With r2SCAN+rVV10, we obtain for a (110) slab of C$_4$H$_8$Cl$_2$NpO$_3$ [C2/c, #15] (terminated by H (out of HC), with H, C, a half layer of H, a half layer of C, a half layer of H, C, O, C (out of HC) and O beneath) an outward displacement of the outermost H atoms relative to the slab centre of -0.10 Å.

With r2SCAN+U, we obtain for the (010) surface of SrVO3 [P21/m] (ending in SrVO3 over SrVO3) an outward displacement of the outermost Sr atoms relative to the slab centre of -0.04 Å and an outward displacement of the outermost V atoms relative to the slab centre of -0.21 Å.

With r2SCAN, we obtain for a (210) slab of AuSn [Pnma, #62] (AuSn-terminated, with AuSn beneath) an outward displacement of the outermost Sn atoms relative to the slab centre of -0.17 Å and an outward displacement of the outermost Au atoms relative to the slab centre of -0.09 Å.

Calculations on a (100) slab of As$_2$CuLu [P4/nmm, #129] (As2CuLu-terminated, with As2CuLu beneath) with r2SCAN yield an outward displacement of the outermost Lu atoms relative to the slab centre of -0.29 Å and an outward displacement of the outermost Cu atoms relative to the slab centre of -0.34 Å.

Calculations on a (110) slab of FeSi-type osmium monosilicide [P2$_1$3, #198] (Si-terminated, with OsSi beneath) with r2SCAN yield an outward displacement of the outermost Si atoms relative to the slab centre of -0.05 Å.

With r2SCAN+rVV10, we obtain for the (110) surface of Cs2IrCl6 [Fm-3m] (ending in 2 Cl over Cs2IrCl2) an outward displacement of the outermost Cl atoms relative to the slab centre of -0.05 Å.

With r2SCAN+rVV10, we obtain for a (110) slab of BiIn$_3$Te$_2$ [I4/mmm, #139] (BiIn$_3$Te$_2$-terminated, with BiIn$_3$Te$_2$ beneath) an outward displacement of the outermost In atoms relative to the slab centre of -0.14 Å, an outward displacement of the outermost Te atoms relative to the slab centre of 0.10 Å and an outward displacement of the outermost Bi atoms relative to the slab centre of 0.09 Å.

With r2SCAN, we obtain for the (101) surface of Ho2Au2Sn [P42/mnm] (ending in HoAu over Sn) an outward displacement of the outermost Ho atoms relative to the slab centre of -0.28 Å and an outward displacement of the outermost Au atoms relative to the slab centre of -0.01 Å.

Calculations on a (10-10) slab of FeP$_8$W [P-31c, #163] (WP$_2$-terminated, with 2 P beneath) with r2SCAN yield an outward displacement of the outermost W atoms relative to the slab centre of -0.21 Å and an outward displacement of the outermost P atoms relative to the slab centre of -0.04 Å.

With r2SCAN+U, we obtain for a (010) slab of Ba$_2$CrO$_4$ [P2$_1$/c, #14] (terminated by a half layer of Ba$_2$O$_2$, with Ba, pattern: 1 of 2 that end so beneath) an outward displacement of the outermost Ba atoms relative to the slab centre of -0.19 Å and an outward displacement of the outermost O atoms relative to the slab centre of -0.12 Å.

With r2SCAN, we obtain for the (10-11) surface of Ba6Ga5O [R-3c] (ending in half a plane of O over Ga) an outward displacement of the outermost O atoms relative to the slab centre of -0.59 Å.

With r2SCAN+U, we obtain for a (111) slab of bismuth nickel manganese oxide [C2/c, #15] (terminated by O (out of Bi$_2$O$_2$), with Bi$_2$O (out of Bi$_2$O$_2$) and O beneath) an outward displacement of the outermost O atoms relative to the slab centre of -0.05 Å.

Calculations on a (110) slab of Ruddlesden-Popper dicalcium manganate [I4$_1$/acd, #142] (O-terminated, with Ca$_4$Mn$_2$O$_6$ beneath) with r2SCAN+U yield an outward displacement of the outermost O atoms relative to the slab centre of 0.03 Å.

With r2SCAN, we obtain for a (001) slab of yttrium metaphosphate [P2$_1$/m, #11] (YO-terminated, with O and P beneath) an outward displacement of the outermost Y atoms relative to the slab centre of -0.32 Å and an outward displacement of the outermost O atoms relative to the slab centre of -0.05 Å.

Calculations on a (101) slab of AgTeTl [Pnma, #62] (Tl-terminated, with Tl and Te beneath) with r2SCAN+rVV10 yield an outward displacement of the outermost Tl atoms relative to the slab centre of -0.18 Å.

With r2SCAN+rVV10, we obtain for the (010) surface of HgCd2Te2Se [Cmc21] (ending in HgTe2Se over 2 Cd) an outward displacement of the outermost Te atoms relative to the slab centre of 0.28 Å, an outward displacement of the outermost Hg atoms relative to the slab centre of -0.66 Å and an outward displacement of the outermost Se atoms relative to the slab centre of 0.12 Å.

Calculations on a (110) slab of Cu$_9$Sn$_4$Sr [I4/mcm, #140] (terminated by a half layer of Sr, with Sn beneath) with r2SCAN yield an outward displacement of the outermost Sr atoms relative to the slab centre of -0.25 Å.

Calculations on the (010) surface of Ba2NbWN5 [Cmc21] (ending in half a plane of N over N and W) with r2SCAN yield an outward displacement of the outermost N atoms relative to the slab centre of -0.23 Å.

With r2SCAN, we obtain for a (100) slab of H$_5$MnRb$_3$ [I4/mcm, #140] (Rb-terminated, with 2 H beneath) an outward displacement of the outermost Rb atoms relative to the slab centre of -0.37 Å.

With r2SCAN, we obtain for a (001) slab of C$_3$Cr$_2$Sm$_2$ [C2/m, #12] (Sm-terminated, with C beneath) an outward displacement of the outermost Sm atoms relative to the slab centre of -0.06 Å.

Calculations on a (101) slab of Al$_3$Ge$_4$La$_2$ [Cmce, #64] (La-terminated, with Ge beneath) with r2SCAN yield an outward displacement of the outermost La atoms relative to the slab centre of -0.21 Å.

Calculations on a (021) slab of samarium(III) bromide [Cmcm, #63] (Br-terminated, with Sm beneath) with r2SCAN+rVV10 yield an outward displacement of the outermost Br atoms relative to the slab centre of -0.03 Å.

Calculations on the (001) surface of YSc2In3Se6 [C2/m] (ending in half a plane of In over 3 Se) with r2SCAN+rVV10 yield an outward displacement of the outermost In atoms relative to the slab centre of -0.39 Å.

With r2SCAN, we obtain for the (010) surface of VMn2NiP2 [Pmc21] (ending in Mn over P) an outward displacement of the outermost Mn atoms relative to the slab centre of -0.10 Å.